monoclinic Pb3S2Se [P2_1/m] was studied in hybrid DFT (HSE06), where its volume of the conventional unit cell equals 330.9 Å³ and its number of atoms in the cell equals 12. Within PET-OMat-S (machine-learned potential), Hf4CoNi3Ge4 [I-42m] is found to have a volume of the conventional unit cell (24 atoms) of 375.0 Å³. Within DFT (PBEsol), trigonal NbMo2 [P-3m1] is found to have a cell volume (3 atoms) of 49.19 Å³. orthorhombic CaRu2B2 [Fddd] was studied in DFT (r2SCAN), where its volume of the conventional unit cell equals 578.4 Å³ and its number of atoms in the cell equals 40. cubic SbBi3 [Im-3m] was studied in DFT (LDA), where its unit-cell volume equals 251.9 Å³, its number of formula units Z equals 2 and its volume per atom equals 31.49 Å³. Hf2FeSi2 [C2/m] was studied in DFT (PBEsol), where its cell volume equals 305.0 Å³ and its number of formula units Z equals 4. tetragonal CaCuTe2 [P4/mmm] was studied in DFT (PBEsol), where its volume of the unit cell (4 atoms) equals 104.2 Å³. hexagonal Dy4SeS3 [P6_3/mmc] was studied in DFT (r2SCAN), where its unit cell volume equals 345.9 Å³, its number of formula units Z equals 2 and its volume per atom equals 21.62 Å³. Within SevenNet-0 (machine-learned potential), triclinic Zr2Ta3Nb3O12 [P1] is found to have a unit cell volume (20 atoms) of 287.1 Å³. Within DFT (r2SCAN), Mg2V3O8 [C2/m] is found to have a unit cell volume (26 atoms) of 267.4 Å³. Within DFT (r2SCAN), orthorhombic PdAg [Pmmn] is found to have a unit cell volume of 63.97 Å³, a number of atoms in the cell of 4 and a volume per atom of 15.99 Å³. tetragonal WNi3Cd2 [P4/mmm] was studied in SevenNet-0 (machine-learned potential), where its unit cell volume equals 87.27 Å³ and its number of formula units Z equals 1.